RbNbH6 (space group Pmmm, orthorhombic), at 2.5 GPa; r2SCAN+D3(BJ); DOS near EF (about ±0.2 eV): 0.302 states/eV per atom
ordered Sr0.5Ca0.5CeAs2 (space group P2/m, monoclinic); r2SCAN+rVV10; electron effective mass along b: 37 mₑ